{"formula": "hexagonal Mg₄Ir₂AlSi", "sg": "P6̄m2", "xc": "r2SCAN", "unit cell volume [Å³]": 136.4, "number of formula units Z": 1}